Simulation summary

At the DFT-r2SCAN level, tetragonal MnFe4Al3 (P4/mmm) shows a net spin moment of 0.5 μ_B/atom.